1. InAl2B2BiSb4 in Imm2, no. 44: DFT-r2SCAN cell volume V (20 atoms) 516.1 Å³
2. Rb2AuBr7 in I4/mmm, no. 139: DFT-PBEsol volume of the conventional unit cell 692.4 Å³, number of formula units Z 2
3. alpha-ditantalum carbide: DFT-PBEsol volume of the conventional unit cell (3 atoms) 40.90 Å³, volume per atom 13.63 Å³
4. BaHN in Pnma, no. 62: DFT-PBEsol cell volume 205.3 Å³, number of formula units Z 4
5. monoammine lithium borohydride in P2_12_12_1, no. 19: r2SCAN+rVV10 cell volume (40 atoms) 347.6 Å³
6. scandium orthoniobate in P-4m2, no. 115: DFT (LDA) volume of the unit cell (6 atoms) 61.63 Å³, volume per atom 10.27 Å³
7. V2AuGe in P-1, no. 2: DFT-r2SCAN volume of the conventional unit cell (64 atoms) 956.8 Å³, volume per atom 14.95 Å³
8. Np3O7F in Cmmm, no. 65: r2SCAN+U unit cell volume (22 atoms) 336.8 Å³
9. Nb2MoW3Cr2N4 in I4mm, no. 107: SevenNet-l3i5 (machine-learned potential) volume of the conventional unit cell 289.3 Å³, number of formula units Z 2
10. Nb5N6 in P6_3/mcm, no. 193: PET-OMat-S (machine-learned potential) unit cell volume 250.6 Å³, number of formula units Z 2, volume per atom 11.39 Å³
11. Ba3ZrSn2O9 in P-3m1, no. 164: rigid-ion Morse (force field) unit cell volume 214.2 Å³, number of formula units Z 1
12. CeLaTeI2 in R3m, no. 160: PBE+D3(BJ) conventional cell volume (hexagonal axes) 546.6 Å³, number of formula units Z 3, volume per atom 36.44 Å³
13. Ca2HFCl2 in P-4m2, no. 115: optPBE-vdW cell volume V 103.8 Å³, number of formula units Z 1, volume per atom 17.31 Å³
14. Lu24Cu7FeO48 in P-1, no. 2: DFT-r2SCAN volume of the conventional unit cell 976.0 Å³, number of formula units Z 1
15. ordered Mg0.5Hg0.5S in R-3m, no. 166: DFT-r2SCAN cell volume (hexagonal axes, 12 atoms) 289.0 Å³
16. ordered Cd0.5Zn0.5F2 in I4_1/amd, no. 141: DFT-r2SCAN unit cell volume (24 atoms) 280.6 Å³
17. Ni8Sn in I4/mmm, no. 139: DFT-r2SCAN conventional cell volume 205.9 Å³, number of formula units Z 2
18. K4NaAg3O4 in I-42m, no. 121: DFT-r2SCAN cell volume (Z = 2) 405.6 Å³, volume per atom 16.90 Å³
19. Cu2ZnSiTe2S2 in C2, no. 5: DFT-r2SCAN volume of the conventional unit cell (16 atoms) 349.6 Å³, volume per atom 21.85 Å³
20. Mn2PtIn in F-43m, no. 216: MACE-MPA-0 (machine-learned potential) volume of the conventional unit cell 255.8 Å³, number of atoms in the cell 16
21. Zr6AlGa2N3 in C2/m, no. 12: MACE-MPA-0 (machine-learned potential) cell volume V (Z = 2) 392.0 Å³
22. La2YSbP in Pmc2_1, no. 26: PET-OMAD-S (machine-learned potential) volume of the unit cell (10 atoms) 275.4 Å³
23. Ca6Si2NF in Fm-3m: PBEsol+U unit cell volume 846.2 Å³, number of formula units Z 4
24. dodecacalcium hepta-aluminate in I-4, no. 82: vdW-DF-cx unit-cell volume 1724 Å³, number of formula units Z 2
25. Sr3Zn3Si2Ge in R32: optPBE-vdW volume of the unit cell (hexagonal axes, Z = 3) 668.9 Å³, volume per atom 24.77 Å³
26. delafossite LuAgO2 in R-3m: DFT-r2SCAN cell volume (hexagonal axes, Z = 3) 188.3 Å³, volume per atom 15.70 Å³
27. AuCu2GeTe4 in P1, no. 1: SevenNet-0 (machine-learned potential) unit-cell volume 450.9 Å³, number of formula units Z 2
28. ZrFe4P2 in P4_2/mnm, no. 136: DFT-PBE cell volume (Z = 2) 171.4 Å³
29. ZrPd5 in F-43m, no. 216: PET-OMat-S (machine-learned potential) unit-cell volume 398.7 Å³, number of atoms in the cell 24
30. Cd6S5Se in C222, no. 21: HISS unit cell volume 614.3 Å³, number of formula units Z 2
31. Sc2Zr5O13 in P1, no. 1: DFT-PBE unit cell volume 233.0 Å³, number of atoms in the cell 20
32. Li5Ni2H13 in P4/m, no. 83: DFT-r2SCAN volume of the conventional unit cell (Z = 1) 172.4 Å³